Computed values

MgCoRuSn (space group No. 216) / r²SCAN / d ln M/d ln V: 2.24 / hydrostatic bulk modulus: 135 GPa
Mn6CoIr (space group Amm2) / r²SCAN / d ln M/d ln V: 0.70 / hydrostatic bulk modulus: 119 GPa
Co2Pt9Cu (space group No. 123) / r²SCAN / d ln M/d ln V: 0.40 / hydrostatic bulk modulus: 243 GPa
Sc5CoPt4 (space group P4/mmm) / r²SCAN / d ln M/d ln V: 1.27 / hydrostatic bulk modulus: 139 GPa
Ba4Rh3ZrO12 (space group No. 166) / r²SCAN / d ln M/d ln V: 4.19 / hydrostatic bulk modulus: 129 GPa
Sc4Co7Si6 (space group No. 229) / r²SCAN / d ln M/d ln V: 5.58 / hydrostatic bulk modulus: 158 GPa
PdSbF6 (space group No. 225) / r²SCAN / d ln M/d ln V: -2.72 / hydrostatic bulk modulus: 43.1 GPa
V3Ru3Si2 (space group R3m) / r²SCAN / d ln M/d ln V: 3.53 / hydrostatic bulk modulus: 254 GPa
Y5Zn (space group No. 123) / r²SCAN / d ln M/d ln V: 0.55 / hydrostatic bulk modulus: 44.5 GPa
Ta4Nb3Co6 (space group R-3m) / r²SCAN / d ln M/d ln V: 15.7 / hydrostatic bulk modulus: 159 GPa
Sc6InBi (space group No. 123) / r²SCAN / d ln M/d ln V: 0.38 / hydrostatic bulk modulus: 64.1 GPa
Y2Ni6B (space group No. 225) / r²SCAN / d ln M/d ln V: 1.51 / hydrostatic bulk modulus: 148 GPa
Zr2FeRh (space group P4/mmm) / r²SCAN / d ln M/d ln V: 2.64 / hydrostatic bulk modulus: 149 GPa
ScNiRh2 (space group No. 123) / r²SCAN / d ln M/d ln V: 11.1 / hydrostatic bulk modulus: 182 GPa
V3Ru2 (space group No. 123) / r²SCAN / d ln M/d ln V: 4.90 / hydrostatic bulk modulus: 246 GPa